Calculated properties

| Formula | Symmetry | Method | Result |
|---|---|---|---|
| LaSc2NiRh2Sn3 | Amm2 | r²SCAN | number of 5p electrons per tin atom in filled states 2.9; barycentre of the filled part of the Sn 5p band referenced to the Fermi energy -2.99 eV |
| K4LaCe3S8 | R-3m | r2SCAN+rVV10 | number of 4f electrons per cerium atom in filled states 1.2; DOS-weighted average of E − E_VBM over occupied Ce 4f states -0.31 eV; number of 3p electrons per sulfur atom in filled states 4.8; DOS-weighted average of E − E_VBM over occupied S 3p states -3.02 eV |
| In2UBr4Cl2 | C2/m | r2SCAN+U | number of 4p electrons per bromine atom in filled states 5.3; DOS-weighted average of E − E_VBM over occupied Br 4p states -2.06 eV; number of 3p electrons per chlorine atom in filled states 5.3; DOS-weighted average of E − E_VBM over occupied Cl 3p states -2.56 eV |
| K3Tl3SnBr8 | R-3m | r2SCAN+rVV10 | number of 3p electrons per potassium atom in filled states 6.0; DOS-weighted average of E − E_VBM over occupied K 3p states -12.66 eV; number of 6s electrons per thallium atom in filled states 2.0; DOS-weighted average of E − E_VBM over occupied Tl 6s states -3.74 eV; number of 6p electrons per thallium atom in filled states 0.8; number of 5s electrons per tin atom in filled states 2.0 |